Computed values

rev-vdW-DF2 gives gadolinium ferroborate (GdFe3(BO3)4) in R32, no. 155 a conventional cell volume (hexagonal axes, Z = 3) of 607.2 Å³ and a volume per atom of 10.12 Å³.
SevenNet-l3i5 (machine-learned potential) gives Al2Si2S5O in Cm, no. 8 a conventional cell volume (Z = 2) of 357.3 Å³.
GGA-PBEsol gives MnRu3Ga2 in P2/m, no. 10 a conventional cell volume of 78.80 Å³, a number of atoms in the cell of 6 and a volume per atom of 13.13 Å³.
HSE06+D3 gives C4H9NO4Se in Pc, no. 7 a conventional cell volume of 374.0 Å³, a number of formula units Z of 2 and a volume per atom of 9.841 Å³.
r2SCAN meta-GGA gives Sc6Fe2Pb in Immm a conventional cell volume of 765.4 Å³ and a number of atoms in the cell of 36.
LAK predicts that MoGaN2 in P3m1, no. 156 has a conventional cell volume (Z = 1) of 48.23 Å³.
PET-OMat-S (machine-learned potential) gives TiCuAg in I4mm, no. 107 a conventional cell volume of 92.25 Å³ and a number of formula units Z of 2.
HSE06 hybrid DFT predicts that lanthanum oxytelluride (La2O2Te) in I4/mmm, no. 139 has a conventional cell volume of 223.0 Å³ and a number of atoms in the cell of 10.